Sr$_5$Ta$_4$O$_{15}$ (space group P$\bar{3}$c1, No. 165) / r²SCAN / ε$_∞$: 4.20 / lowest optical phonon frequency at Γ: 38 cm^-1 / wavenumber of the highest vibrational mode at the Brillouin zone center with TO–LO splitting: 876 cm^-1 / average frequency ω$_{avg}$ of the polar lattice vibrations: 119 cm^-1